{"compound": "AlB3As4", "space_group": "P-43m", "method": "PET-OMAD-S (machine-learned potential)", "excess enthalpy over a mechanical mixture of F-43m AlAs and F-43m BAs [meV atom⁻¹]": 205.3}